{"formula": "rock-salt ScSe", "sg": "Fm-3m", "xc": "DFT-LDA", "electronic density of states near the Fermi level (within about 0.2 eV) [states/eV per atom]": 0.569, "mean magnitude of the group velocity on the Fermi surface [10⁵ m/s]": 6.855}